The (10-12) surface of Sr3MnSn2O9 (space group P-3m1) (ending in half a plane of O over Sr3MnSn2O3, from the bulk band edges) was studied in HSE06, where its E_vac − E_VBM equals 7.48 eV.